When Y2ScZnN in P4/mmm is calculated with r²SCAN, the Drude plasma frequency is 2.11 eV, the square root of the mean-square Fermi velocity is 2.05 ×10⁵ m/s, the figure of merit ρ0λ is 25.4 ×10⁻¹⁶ Ω m², the smallest principal plasma frequency is 2.00 eV, the largest principal plasma frequency is 2.33 eV and the ρλ product along the best axis is 21.2 ×10⁻¹⁶ Ω m².
When Y3Co4B4N3 in I4/mmm is calculated with r²SCAN, the Drude plasma frequency is 2.24 eV, the square root of the mean-square Fermi velocity is 3.01 ×10⁵ m/s, the figure of merit ρ0λ is 34.6 ×10⁻¹⁶ Ω m², the smallest principal plasma frequency is 1.43 eV, the largest principal plasma frequency is 2.55 eV and the ρλ product along the best axis is 26.7 ×10⁻¹⁶ Ω m².